Computed values

MgTaRhIr (F$\bar{4}$3m, cubic); r²SCAN; wavelength (dip in reflectance): 510 nm; reflectance (dip in reflectance): 39 %
Er4PdGa12 (Im-3m); r²SCAN; wavelength (dip in reflectance): 550 nm; reflectance (dip in reflectance): 61 %
ScMg$_3$Pd$_{12}$ (P4/mmm, tetragonal); r²SCAN; wavelength (dip in reflectance): 670 nm; reflectance (dip in reflectance): 52 %
LaCoRuB$_2$ (I$\bar{4}$m2, tetragonal); r²SCAN; wavelength (dip in reflectance): 450 nm; reflectance (dip in reflectance): 37 %
DyMn2Si2 (I4/mmm); r²SCAN; wavelength (dip in reflectance): 510 nm; reflectance (dip in reflectance): 44 %
CaNi$_3$ZnC (P6/mmm, hexagonal); r²SCAN; wavelength (dip in reflectance): 700 nm; reflectance (dip in reflectance): 48 %
Mn3Fe (P4/mmm); r²SCAN; wavelength (dip in reflectance): 470 nm; reflectance (dip in reflectance): 51 %
CaLa$_2$HfAs$_4$ (P2/m, monoclinic); r2SCAN+rVV10; wavelength (dip in reflectance): 460 nm; reflectance (dip in reflectance): 34 %
La$_2$Pt$_3$AuSn$_4$ (P$\bar{4}$m2, tetragonal); r²SCAN; wavelength (dip in reflectance): 430 nm; reflectance (dip in reflectance): 39 %
BaMgIn$_2$Ga (I$\bar{4}$m2, tetragonal); r²SCAN; wavelength (dip in reflectance): 510 nm; reflectance (dip in reflectance): 57 %
Pt$_2$AuZn$_8$ (Immm, orthorhombic); r²SCAN; wavelength (dip in reflectance): 430 nm; reflectance (dip in reflectance): 51 %
HfRuPtZn (F$\bar{4}$3m, cubic); r²SCAN; wavelength (dip in reflectance): 480 nm; reflectance (dip in reflectance): 41 %
Mg$_5$In$_6$ (P$\bar{1}$, triclinic); r²SCAN; wavelength (dip in reflectance): 630 nm; reflectance (dip in reflectance): 71 %
Ag2CrO2 (P-3m1); r2SCAN+U; wavelength (dip in reflectance): 460 nm; reflectance (dip in reflectance): 16 %
Ca$_3$LaPd$_8$ (R3m, rhombohedral); r²SCAN; wavelength (dip in reflectance): 480 nm; reflectance (dip in reflectance): 47 %
La$_4$Pt$_3$Cu (Pm, monoclinic); r²SCAN; wavelength (dip in reflectance): 460 nm; reflectance (dip in reflectance): 41 %